Computed values

AsCs2Eu2P (P4mm) | r2SCAN meta-GGA | heat of formation: -1.0 eV/atom
GaRu3 (Fm-3m), at the lattice parameters of Fe3Ga | r2SCAN-L | DOS near E_F (about ±0.2 eV): 1.141 states/eV per atom | average band velocity magnitude at E_F: 2.145 10⁵ m/s
Pa2TeO8 (C2/m) | r2SCAN meta-GGA | zz component of the Pa electric-field-gradient tensor in its principal axis system: -39.5 ×10²¹ V/m² | EFG asymmetry parameter η at the Pa site: 0.65 | zz component of the Te electric-field-gradient tensor in its principal axis system: -7.91 ×10²¹ V/m² | EFG asymmetry parameter η at the Te site: 0.21
Cu2Se4SiZn (Pmn21), Cu(Zn) center, growth conditions most conducive to defect formation | r2SCAN with HSE06 band edges | formation energy ΔE_f with the Fermi level at the center of the bandgap: -0.21 eV
Cs2LiO4V (I-4) | r2SCAN meta-GGA | ρ: 4.47 g/cm3 | decomposition energy (negative if stable): 43 meV atom⁻¹ | cohesive energy E_c: 4.78 eV/atom
In3Na3O8Pt (R-3m) | r2SCAN meta-GGA | closest Pt–O contact distance: 2.04 Å | closest In–O contact distance: 2.19 Å | closest Na–O contact distance: 2.42 Å
CuLaNiP2 (I-4m2) | r2SCAN meta-GGA (remark: metallic, and in good metals electrons carry most of the heat) | B/G: 2.28 | speed of sound (longitudinal): 5.14 km/s | S-wave velocity V_S: 2.70 km/s | average elastic wave velocity v_m: 3.02 km/s | Debye temp.: 353 K | minimum lattice thermal conductivity: 0.90 W m⁻¹ K⁻¹
Co3Ni2S8 (P63mc) | r2SCAN meta-GGA | bulk modulus B_0: 108 GPa
Sc4Ru2PtSn (R-3m) | r2SCAN meta-GGA | unscreened plasma energy of the conduction electrons: 3.55 eV | smallest eigenvalue of the unscreened plasma frequency tensor: 3.48 eV | energy of the lowest-lying plasmon: 13.43 eV | solar absorptance of an opaque sample: 42 % | daylight transmittance of a 10 nm film: 38 % | hyperbolic window width: 0.00 eV
O6P2Pt (Pmna), (001) face, top layer half a plane of O, then 2 O and PtP2, from the bulk band edges | r2SCAN meta-GGA | surface IP: 7.8 eV
Au2Cu4Pt (I4/mmm) | r2SCAN meta-GGA | heat of formation: 0.0 eV/atom
As2ZnZr6 (P-62m) | r2SCAN meta-GGA | Zr-4d N(E_F) per eV per Zr atom: 0.73 | Zn-3d N(E_F) per eV per Zn atom: 0.037 | As-4s N(E_F) per eV per As atom: 0.007 | As-4p N(E_F) per eV per As atom: 0.079
Ce3Cs4Se8U (R-3m) | r2SCAN+rVV10 | net spin moment: 0.4 Bohr magnetons per atom
Sb2Te3 (Fdd2) | r2SCAN+rVV10 | zz component of the Sb electric-field-gradient tensor in its principal axis system: -8.18 ×10²¹ V/m² | magnitude of C_Q(Sb): 107 MHz | highest Sb NQR frequency: 32.2 MHz
Zr3Pt2PdZn3 (P-62m) | DFT (PBEsol) | volume: 17 A^3/atom
Ga3Pt4Zn4 (Immm) | r2SCAN meta-GGA | bulk resistivity times mean free path along the axis where the product is largest: 13.2 ×10⁻¹⁶ Ω m²
Ca3F8Pb (Pm-3m), ε_biax = +1.6% in the (001) plane | r2SCAN meta-GGA | low-frequency dielectric constant: 11
AgGaSe4Si (I-4), Ag(Ga) center, growth conditions most conducive to defect formation | r2SCAN+rVV10 with HSE06 band edges (remark: further charges may be stable) | formation energy ΔE_f with the Fermi level at the center of the bandgap: 0.37 eV
C10H18Br2N4S2Sn (P-1), -1.2% uniaxial strain along [010] | HSE06+D3(BJ) (remark: doubtful: the cell's symmetry or starting geometry may have kept it from a lower structure) | theoretical band gap E_g: 4.5 eV
As2Rh (P21/c), O(As) center, Wyckoff position 4e at (0.16, 0.13, 0.82) | r2SCAN with HSE06 band edges (remark: further charges may be stable) | (+/-) thermodynamic transition level above the valence band edge: 0.27 eV | (+/-) thermodynamic transition level below the conduction band edge: 0.45 eV
C20H30MnN16O4S2 (P-1) | r2SCAN+rVV10 | elastic stiffness C24: 3.9 GPa | elastic stiffness C25: 0.4 GPa | elastic stiffness C26: 2.6 GPa | elastic stiffness C34: 0.8 GPa | elastic stiffness C35: -1.3 GPa | elastic stiffness C36: 3.0 GPa
Cu2SnSeS2 (Cmc21), (001) surface | r2SCAN+rVV10 | surface energy per unit area: 0.5 J/m2
ferroelectric orthorhombic HfO2, Mg(Hf)–Sr(Hf) | r2SCAN meta-GGA (remark: the host may rearrange around Mg_Hf–Sr_Hf(0)) | metastable (0/-) thermodynamic transition level above the valence band edge: 0.78 eV
HfPd6Ti5 (Cmmm) | r2SCAN meta-GGA | μ_Hf: -0.13 Bohr magnetons
Ni16CuSn3GePTeSe (Imm2) | r2SCAN meta-GGA | volume: 13 A^3/atom
K3N6NpPa2 (C2/m) | HSE06 hybrid DFT | theoretical band gap E_g: 2.7 eV
C13H10F2N2O3 (P-1) | r2SCAN+rVV10 | volume: 10 A^3/atom
Ag4AlMg3 (I4/mmm) | r2SCAN meta-GGA | ω_p: 6.90 eV | rms electron group velocity at E_F: 12.1 ×10⁵ m/s | product of electrical resistivity ρ and carrier mean free path λ: 12.9 ×10⁻¹⁶ Ω m² | plasma frequency along the direction where it is lowest: 5.70 eV | ħω_p (max): 7.43 eV | ρλ product along the best axis: 11.2 ×10⁻¹⁶ Ω m²
Bi2MgPb (P4/mmm) | r2SCAN meta-GGA (remark: doubtful: it includes the strain energy of another functional's geometry) | heat of formation: 0.0 eV/atom
LiMnNaSe3 (P21/m) | HSE06 hybrid DFT | theoretical single-spin-channel band gap: 2.19 eV
HfSe2/MoTeSe bilayer | r2SCAN+rVV10 with HSE06 band edges (remark: this method failed a lab check: barrier for holes) | valence-band edge of MoTeSe above that of HfSe2: 0.0944 eV
Fe6Ge3Sc2 (P-62m) | r2SCAN meta-GGA | elastic stiffness C11: 145 GPa | elastic stiffness C12: 96.1 GPa | elastic stiffness C13: 79.8 GPa | elastic stiffness C33: 208 GPa | elastic stiffness C44: 67.3 GPa